DFT results

alpha-Si₃N₄ [P31c], ε_biax = -1.2% in the (0001) plane
functional: DFT (PBEsol)
static εr: 8.2
observed: unstrained Si3N4 (α, P31c): static permittivity 7.68 (CVD, at 35 GHz, density 3.15 g/cm3)

TiO₂-II
functional: r2SCAN meta-GGA
static εr: 64.6
observed: TiO2 (rutile, P42/mnm): static permittivity 100 (static)

Sr₃AsCl₃ [Pm3̄m]
functional: DFT (PBEsol)
static εr: 10.4

InBN₂ [P4̄m2]
functional: DFT (PBEsol)
remark: doubtful
static εr: 18.2

Li₈SeO₃ [Pm3̄m]
functional: DFT (PBEsol)
static εr: 11.8

half-Heusler TiCoAs [F-43m]
functional: DFT (PBE)
remark: doubtful
static εr: 30.2

Cu2AsPS2 [C2221]
functional: r2SCAN meta-GGA
static εr: 15.2

NaPCO [R3m]
functional: DFT (PBEsol)
static εr: 9.7

S [P3₂21]
functional: PBE+D3(BJ)
static εr: 6.1
observed: S (phase not stated): static permittivity 4.05 (freshly cast, static or low frequency)

RbCa(CO3)F [P-6m2]
functional: r2SCAN meta-GGA
static εr: 7.1

rock salt NaF
functional: r2SCAN+D3(BJ)-ATM
static εr: 4.6
observed: static permittivity 5.1 (table mostly at 300 K)

corundum-type In2O3 [R-3c], +4.5% shear strain between [1-100] and [0001]
functional: DFT (PBEsol)
remark: doubtful
static εr: 13.3

Na3PO4 [Pnma]
functional: r2SCAN meta-GGA
static εr: 7.9

SiO(SO₄) [C2/c]
functional: r2SCAN+rVV10
static εr: 11.4

MgCdZn₂O₄ [Pmm2], ε_biax = -1% in the (100) plane
functional: DFT-LDA
remark: doubtful
static εr: 9.2

In2S3 [Pbcn]
functional: r2SCAN+rVV10
static εr: 19.3
observed: In2S3 (I41/amd): static permittivity 13.5

InGa₂ScN₄ [P3m1], uniaxial ε_[0001] = +1%, ε⊥ = 0
functional: DFT (PBEsol)
remark: doubtful
static εr: 12.4

HfSiC₂ [P6₃mc], +1.5% (101̄0) biaxial strain, out-of-plane dimension fixed
functional: DFT (PBEsol)
remark: doubtful
static εr: 19.1

xenotime-type LaPO₄
functional: DFT (PBEsol)
static εr: 10.3
observed: LaPO4 (P21/c): static permittivity 11.1 (ceramic, at microwave frequency)

layered LiCoO₂
functional: DFT (PBEsol)
remark: doubtful
static εr: 16.3

MgZnIn₄S₈ [F4̄3m]
functional: DFT (PBE)
static εr: 13.8

Li4Ga3Si3O12Cl [P-43n]
functional: r2SCAN+rVV10
static εr: 5.3

Ba₂BiI [R3̄m]
functional: r2SCAN+rVV10
static εr: 12.3

Be₂Ru(CN)₆ [Immm]
functional: r2SCAN+rVV10
static εr: 4.0

Ga₂O₃ [R3m]
functional: r2SCAN+rVV10
static εr: 19.1
observed: Ga2O3 (C2/m): static permittivity 10 (approximate)

ScHf₂TaO₈ [I4̄]
functional: DFT (PBEsol)
static εr: 64.8

LiSnN [P6₃mc]
functional: r2SCAN+rVV10
static εr: 17.1

TaO₂(ClO₂) [Cc]
functional: r2SCAN+rVV10
static εr: 50.1

defect chalcopyrite CdAl2Te4 [I-4]
functional: r2SCAN+rVV10
static εr: 9.6

NiAs-type BaO
functional: r2SCAN meta-GGA
static εr: 23.4
observed: BaO (rocksalt, Fm-3m): static permittivity 34

zeta-V2O5 [C2/m]
functional: r2SCAN meta-GGA
static εr: 21.2
observed: V2O5 (Pmmn): static permittivity 14

GaAlInB₅N₈ [Pm]
functional: DFT (PBEsol)
static εr: 11.2